r²SCAN gives CuPtBa [P6̄m2] a NN Pt–Cu separation of 2.51 Å and a NN Ba–Pt separation of 3.38 Å.
r²SCAN gives GaMn₃Cr₂ [P4/mmm] a NN Cr–Mn separation of 2.62 Å and a NN Mn–Ga separation of 2.67 Å.
r2SCAN+rVV10 gives Tl4ScPu3S8 [R-3m] a NN Sc–S separation of 2.64 Å, a NN Pu–S separation of 2.77 Å and a NN Tl–S separation of 3.19 Å.
r2SCAN+U gives V₄MgO₁₀ [Pm] a NN V–O separation of 1.63 Å and a NN Mg–O separation of 2.04 Å.
r2SCAN+U gives CuPdP2O7 [C2/c] a NN P–O separation of 1.50 Å, a NN Cu–O separation of 1.89 Å and a NN Pd–O separation of 2.01 Å.
r2SCAN+rVV10 gives RbTmCl4 [C2/c] a NN Tm–Cl separation of 2.49 Å and a NN Rb–Cl separation of 3.18 Å.
r²SCAN predicts that Sc4Ag3Zn [P4/mmm] has a NN Sc–Zn separation of 2.89 Å and a NN Sc–Ag separation of 2.95 Å.
r2SCAN+U predicts that Li2Mn(SO4)2 [P21/c] has a NN S–O separation of 1.47 Å, a NN Li–O separation of 1.92 Å and a NN Mn–O separation of 2.13 Å.
r²SCAN gives CoCa₂C₄ [Ibam] a nearest-neighbour spacing d(C–C) of 1.29 Å, a NN Co–C separation of 1.96 Å and a NN Ca–C separation of 2.52 Å.
r²SCAN gives Sr₃Li₄As₂P₂ [Immm] a nearest-neighbour spacing d(P–P) of 2.28 Å, a NN Li–As separation of 2.67 Å, a NN Sr–As separation of 3.13 Å and a NN Li–Sr separation of 3.14 Å.
r²SCAN gives La2Pd3Al4Ge [P-4m2] a NN Pd–Al separation of 2.47 Å, a NN Al–Ge separation of 2.60 Å and a NN La–Al separation of 3.32 Å.
r²SCAN gives LiKCsH₃ [P2₁/m] a NN Li–H separation of 1.82 Å, a NN K–H separation of 2.71 Å and a NN Cs–H separation of 3.03 Å.